DFT results

| compound | space group | case | theory | remark | calculated E_gap [eV] | measured |
|---|---|---|---|---|---|---|
| MgAu₅Zn | P4/mmm | - | r2SCAN | - | 0.00 | - |
| TlCu₂OsCl₈ | P1̄ | - | HSE06 | - | 0.65 | - |
| Ga3AlSbP3 | Pm | - | HSE06 | - | 0.99 | - |
| CsSbO₂ | C2/c | - | r2SCAN | - | 2.75 | - |
| CoMnO2F2 | Cmmm | - | r2SCAN | not the ground state | 0.00 | - |
| LiBiMgBr6 | P-31c | - | r²SCAN+rVV10 | - | 3.70 | - |
| CoAlB3O7(OH) | Cmce | - | HSE06 | - | 3.81 | - |
| Fr2GeCl4 | I4/mmm | - | HSE06 | - | 2.20 | - |
| RbCaH₂F | P4/mmm | [100] axis strained uniaxially by +0.8% | DSH | - | 6.17 | - |
| Co2CuAl3 | P4/mmm | - | HSE06 | - | 0.00 | - |
| MnNi2Ga | P4/mmm | on the lattice of MnIr2Ga | HSE06 | - | 0.00 | unstrained MnNi2Ga (phase not stated): band gap 0 eV (metallic, no gap) |
| Bi₃InS₆ | P2₁/m | - | HSE06 | - | 1.84 | - |
| ordered K₀.₂₅Li₀.₇₅CuF₃ | C2/m | - | HSE06 | - | 4.47 | - |
| LaAg₂InO₄ | P3̄m1 | - | rev-vdW-DF2 | - | 0.49 | - |
| Ba₂Bi | I4/mmm | (100) facet, film 5.2 angstroms in thickness | PBEsol | - | 0.00 | - |
| InSn2Br5 | I4/mcm | - | DD-r²SCANH with spin-orbit coupling | - | 3.41 | - |
| Co₃OF₅ | P2₁ | - | r²SCAN+U | - | 1.58 | - |
| Rb3Tl3CrCl8 | C2/m | - | HSE06 | - | 3.16 | - |
| SrVTeO₆ | P312 | - | HSE06 | - | 3.00 | - |
| Nb₂MoO₈ | P1 | - | GW (G0W0 from r²SCAN) | - | 3.67 | - |
| C₈H₁₈N₂O₉ | P2/c | - | HSE06 | - | 6.72 | - |
| La8Ir4In | C2/m | - | r2SCAN | - | 0.00 | - |
| NdSbSe | Pnma | - | HSE06 | 4f levels left out | 0.41 | - |
| Ti₂Al₅ | C2/m | - | HSE06 | - | 0.00 | - |